Q: What does r²SCAN give for tetragonal Ba-Co-Ga compound BaCoGa6 in P4/mmm?
A: The cell volume (Z = 1) is 155.4 Å³ and the volume per atom is 19.42 Å³.